Computed values

NbRu2Ga in Fm-3m, on the lattice of VRu2Ga | HISS (remark: without LO-TO splitting) | highest phonon wavenumber at q = 0 (without LO–TO splitting) 307 1/cm
monoclinic Sr₃Al₂As₃P in C2, monoclinic, +2.4% [100] uniaxial strain, lateral dimensions fixed | DFT-HSE06 (remark: without LO-TO splitting) | highest phonon wavenumber at q = 0 (without LO–TO splitting) 389 1/cm
monoclinic TiC₂N₆H₁₂F₆ in C2/m, monoclinic | r2SCAN+rVV10 (remark: without LO-TO splitting) | highest phonon wavenumber at q = 0 (without LO–TO splitting) 3561 1/cm
monoclinic Sc₂InAlN₄ in Pm, monoclinic, +1% [010] uniaxial strain | DFT-r2SCAN (remark: without LO-TO splitting) | highest phonon wavenumber at q = 0 (without LO–TO splitting) 674 1/cm
orthorhombic V₂MoB₄ in Immm, orthorhombic | DFT-PBEsol (remark: without LO-TO splitting) | highest phonon wavenumber at q = 0 (without LO–TO splitting) 818 1/cm
orthorhombic RbF·H₂O in Pnma, orthorhombic | DFT-r2SCAN (remark: without LO-TO splitting) | highest phonon wavenumber at q = 0 (without LO–TO splitting) 3327 1/cm
trigonal Mg₃Cd₃Se₅Te in P3m1, trigonal, -1.6% [0001] uniaxial strain | DFT-r2SCAN (remark: without LO-TO splitting) | highest phonon wavenumber at q = 0 (without LO–TO splitting) 313 1/cm
rhombohedral Lu₂Se₃ (lutetium sesquiselenide) in R3̄c, rhombohedral | DFT-PBEsol (remark: without LO-TO splitting) | highest phonon wavenumber at q = 0 (without LO–TO splitting) 200 1/cm
cubic LaN₂ in Fm3̄m, cubic | PET-OMat-S (machine-learned potential) (remark: without LO-TO splitting) | highest phonon wavenumber at q = 0 (without LO–TO splitting) 275 1/cm
rhombohedral NbMoCN in R3m, rhombohedral, P = 5 GPa | DFT-r2SCAN (remark: without LO-TO splitting) | highest phonon wavenumber at q = 0 (without LO–TO splitting) 713 1/cm
rhombohedral Ga₆O in R3̄m, rhombohedral | DFT-r2SCAN (remark: without LO-TO splitting) | highest phonon wavenumber at q = 0 (without LO–TO splitting) 589 1/cm
Ti8CN7 in Fm-3m | DFT-r2SCAN (remark: without LO-TO splitting) | highest phonon wavenumber at q = 0 (without LO–TO splitting) 677 1/cm